Computed values

Crystal, Space group, Case, Theory, Largest host-atom relaxation distance [Å]
zincblende GaSb, "F4̄3m, No. 216", "neutral hydrogen interstitial defect (Hᵢ), 32-atom cell", DFT-PBEsol, 0.525
Hf4IrZn3, Pmmm, "neutral N interstitial, 32-atom cell", DFT-r2SCAN, 0.303
In4Ga2As3Sb3, P3m1, "neutral Sb interstitial, 36-atom cell", DFT-r2SCAN, 2.217
strontium zirconium ruthenium oxide (Sr₃Zr₂RuO₉), "P4/mmm, No. 123", "neutral native ruthenium interstitial (Ruᵢ), 30-atom cell", DFT-r2SCAN, 0.597